1. I5 Nb1 (P-1): r²SCAN+rVV10 magnetic moment 0.00 μB/formula unit